Formula & Symmetry & System & Functional & Remark & Result \\
\hline
CsLiSnBr6 & P312 & - & MACE-MPA-0+D3(BJ) (machine-learned potential) & - & formation energy -1.41 eV per atom \\
ordered Ga₀.₅Al₀.₅Sb & I4̄2d & at 300 K & r²SCAN+rVV10 & - & cubic forces at classical thermal displacements percent of harmonic 17; four phonon percent of heat carrying phonons scattering 19; tunnelling percent of conductivity 0.00 \\
Cs₂AsBr₅ & I4mm & - & r²SCAN+rVV10 & - & electrons per atom (filled shells, Cs 5p) 6.0; band centre from the valence band top (filled shells, Cs 5p) -6.90 eV; electrons per atom (filled shells, As 4s) 1.9; band centre from the valence band top (filled shells, As 4s) -9.61 eV; electrons per atom (filled shells, As 4p) 2.5; electrons per atom (filled shells, Br 4p) 5.4 \\
12H-Ru₂Mn₂Ba₆Na₂O₁₇ & - & - & HSE & - & sizes of the largest moments within atomic spheres (Mn) 1.55 μB; sizes of the largest moments within atomic spheres (Ru) 1.49 μB; sizes of the largest moments within atomic spheres (O) 0.20 μB \\
Ac2MgSnO6 & P21/c & - & r²SCAN & - & field gradient Vzz (Sn) 0.86 ×10²¹ V/m²; field gradient's asymmetry (Sn) 0.95 \\
ScAgCa₂Te₄ & P2/m & - & r²SCAN+rVV10 & has imaginary modes; without LO-TO splitting & highest zone-center phonon frequency 238 cm⁻¹ \\
SnBaN₂ & I4̄2d & - & mBEEF & - & hole mass (harmonic mean over directions) 1.326 m_e \\
AlCu₃Sc₂ & P6₃/mmc & - & r²SCAN & - & plasma frequency 3.98 eV; rms Fermi velocity 3.89 ×10⁵ m/s; resistivity times mean free path 12.6 ×10⁻¹⁶ Ω m²; lowest plasma frequency 3.78 eV; highest plasma frequency 4.36 eV; resistivity times mean free path along best axis 10.4 ×10⁻¹⁶ Ω m² \\